Compound, Theory, Remark, Result
tetragonal MnGa(001) on top of rhombohedral Bi(01-15), r²SCAN+rVV10, -, work of separation 1.59 J/m²; shortest distance across 2.76 Å
P63/mmc Be(0001) on P63/mmc BN(0001), r²SCAN+rVV10, this method failed a lab check: work of separation, work of separation 0.346 J/m²